Computed values

Al2Ru4TaTi (P4/mmm) by DFT (PBEsol) → conventional cell volume (8 atoms) 112.1 Å³